Computed values

Crystal & Method & Remark & Φ$_{m}$,eff [eV] \\
\hline
largely disordered Y$_{3}$Mo–amorphous HfSiO$_{4}$ interface, with 4.5 interfacial O atoms per nm² & r²SCAN & a learned potential made the glass; this method failed its lab check & 3.785 \\
Pt3Cu on amorphous HfSiO4 & r²SCAN & a learned potential made the glass; this method failed a lab check: effective work function on HfO₂ & 5.28 \\